Ce₆Pd₁₂In₅ in #193 | r²SCAN | E_above_hull 13 meV/atom | cohesive energy of the solid 4.50 eV per atom | DOS at the Fermi level 0.78 per eV per atom | bare linear specific-heat coefficient γ_b 42.1 mJ/(mol K²) | mass density 9.32 g/cm^3
Ba2Cu in I4/mmm | r²SCAN+rVV10 | E_above_hull 54 meV/atom | cohesive energy of the solid 2.82 eV per atom | DOS at the Fermi level 0.73 per eV per atom | bare linear specific-heat coefficient γ_b 5.16 mJ/(mol K²) | mass density 4.80 g/cm^3
ScCo2 in Fd-3m | r²SCAN | E_above_hull 0.0 meV/atom | cohesive energy of the solid 4.77 eV per atom | DOS at the Fermi level 0.98 per eV per atom | bare linear specific-heat coefficient γ_b 6.96 mJ/(mol K²) | mass density 6.60 g/cm^3; vs measured: Sommerfeld coefficient = 24.39 mJ/(mol K²) (MgCu2 type)
Y₄GeAsS₂ in #10 | r²SCAN | E_above_hull 15 meV/atom | cohesive energy of the solid 5.55 eV per atom | DOS at the Fermi level 0.21 per eV per atom | bare linear specific-heat coefficient γ_b 4.00 mJ/(mol K²) | mass density 5.05 g/cm^3
ScRhPdSb in #216 | r²SCAN | E_above_hull 114 meV/atom | cohesive energy of the solid 4.85 eV per atom | DOS at the Fermi level 0.51 per eV per atom | bare linear specific-heat coefficient γ_b 4.80 mJ/(mol K²) | mass density 9.14 g/cm^3 | ΔH_f (incl. SOC) -0.813 eV per atom
Y3Pd12Sn in P4/mmm | r²SCAN | E_above_hull 4 meV/atom | cohesive energy of the solid 4.84 eV per atom | DOS at the Fermi level 0.29 per eV per atom | bare linear specific-heat coefficient γ_b 10.9 mJ/(mol K²) | mass density 10.22 g/cm^3 | ΔH_f (incl. SOC) -0.778 eV per atom
SrAmVO₄ in #107 | r²SCAN+U | E_above_hull 6 meV/atom | DOS at the Fermi level 0.59 per eV per atom | bare linear specific-heat coefficient γ_b 9.73 mJ/(mol K²) | mass density 8.09 g/cm^3 | ΔH_f (incl. SOC) -3.011 eV per atom
Cs₄AuSe in #141 | r²SCAN | E_above_hull 36 meV/atom | cohesive energy of the solid 2.18 eV per atom | DOS at the Fermi level 0.48 per eV per atom | bare linear specific-heat coefficient γ_b 6.84 mJ/(mol K²) | mass density 4.29 g/cm^3 | ΔH_f (incl. SOC) -0.719 eV per atom
CsCdAmTe₃ in #63 | r²SCAN+rVV10 | E_above_hull 2 meV/atom | cohesive energy of the solid 3.20 eV per atom | DOS at the Fermi level 0.43 per eV per atom | bare linear specific-heat coefficient γ_b 6.12 mJ/(mol K²) | mass density 6.37 g/cm^3 | ΔH_f (incl. SOC) -1.173 eV per atom
K₂Zn₃AlF₁₂ in #166 | r²SCAN | E_above_hull 22 meV/atom | cohesive energy of the solid 3.99 eV per atom | DOS at the Fermi level 0.10 per eV per atom | bare linear specific-heat coefficient γ_b 4.3 mJ/(mol K²) | mass density 3.39 g/cm^3
Zr₂Fe₃Ga₄ in #69 | r²SCAN | E_above_hull 64 meV/atom | cohesive energy of the solid 4.46 eV per atom | DOS at the Fermi level 0.34 per eV per atom | bare linear specific-heat coefficient γ_b 7.29 mJ/(mol K²) | mass density 7.59 g/cm^3
Sc₄InBiN₂ in #187 | r²SCAN | E_above_hull 138 meV/atom | cohesive energy of the solid 5.10 eV per atom | DOS at the Fermi level 0.48 per eV per atom | bare linear specific-heat coefficient γ_b 9.04 mJ/(mol K²) | mass density 6.33 g/cm^3 | ΔH_f (incl. SOC) -1.298 eV per atom
Y₂MgIr in #123 | r²SCAN | E_above_hull 73 meV/atom | cohesive energy of the solid 4.79 eV per atom | DOS at the Fermi level 0.67 per eV per atom | bare linear specific-heat coefficient γ_b 6.32 mJ/(mol K²) | mass density 6.82 g/cm^3 | ΔH_f (incl. SOC) -0.506 eV per atom
Pd₂Cu₂Au₅ in #2 | r²SCAN | E_above_hull 23 meV/atom | cohesive energy of the solid 3.76 eV per atom | DOS at the Fermi level 0.28 per eV per atom | bare linear specific-heat coefficient γ_b 6.03 mJ/(mol K²) | mass density 15.56 g/cm^3 | ΔH_f (incl. SOC) -0.092 eV per atom
Dy2CoGe2 in C2/m | r²SCAN | E_above_hull 10 meV/atom | DOS at the Fermi level 0.47 per eV per atom | bare linear specific-heat coefficient γ_b 5.50 mJ/(mol K²) | mass density 8.96 g/cm^3 | non-4f contribution to the total magnetic moment 0.00 μB per formula unit
Mg₇Zr₂ in #162 | r²SCAN | E_above_hull 73 meV/atom | cohesive energy of the solid 2.53 eV per atom | DOS at the Fermi level 0.47 per eV per atom | bare linear specific-heat coefficient γ_b 9.90 mJ/(mol K²) | mass density 2.86 g/cm^3
Ca₂IrGe₂ in #12 | r²SCAN | E_above_hull 0.0 meV/atom | cohesive energy of the solid 4.57 eV per atom | DOS at the Fermi level 0.35 per eV per atom | bare linear specific-heat coefficient γ_b 4.10 mJ/(mol K²) | mass density 6.47 g/cm^3 | ΔH_f (incl. SOC) -0.750 eV per atom
La₄Mg₅Sn₆ in #36 | r²SCAN | E_above_hull 0.0 meV/atom | cohesive energy of the solid 3.61 eV per atom | DOS at the Fermi level 0.10 per eV per atom | bare linear specific-heat coefficient γ_b 3.6 mJ/(mol K²) | mass density 5.33 g/cm^3 | ΔH_f (incl. SOC) -0.693 eV per atom
TmCu₄Ag in #216 | r²SCAN | E_above_hull 0.0 meV/atom | DOS at the Fermi level 0.56 per eV per atom | bare linear specific-heat coefficient γ_b 7.98 mJ/(mol K²) | mass density 10.16 g/cm^3
Y₄HfPd₁₅ in #123 | r²SCAN | E_above_hull 0.0 meV/atom | cohesive energy of the solid 5.11 eV per atom | DOS at the Fermi level 0.27 per eV per atom | bare linear specific-heat coefficient γ_b 12.8 mJ/(mol K²) | mass density 10.48 g/cm^3 | ΔH_f (incl. SOC) -0.884 eV per atom
Cu₃Se₈ in #148 | r²SCAN | E_above_hull 76 meV/atom | cohesive energy of the solid 2.94 eV per atom | DOS at the Fermi level 0.77 per eV per atom | bare linear specific-heat coefficient γ_b 20.0 mJ/(mol K²) | mass density 6.02 g/cm^3
Zr₂CoNi in #11 | r²SCAN | E_above_hull 57 meV/atom | cohesive energy of the solid 5.52 eV per atom | DOS at the Fermi level 0.86 per eV per atom | bare linear specific-heat coefficient γ_b 8.08 mJ/(mol K²) | mass density 7.62 g/cm^3
Ni₂MnAl in #225 | r²SCAN | E_above_hull 0.0 meV/atom | cohesive energy of the solid 4.53 eV per atom | DOS at the Fermi level 0.77 per eV per atom | bare linear specific-heat coefficient γ_b 7.24 mJ/(mol K²) | mass density 6.91 g/cm^3
Zr2O in Pnnm | r²SCAN | E_above_hull 24 meV/atom | cohesive energy of the solid 6.70 eV per atom | DOS at the Fermi level 0.39 per eV per atom | bare linear specific-heat coefficient γ_b 2.73 mJ/(mol K²) | mass density 6.92 g/cm^3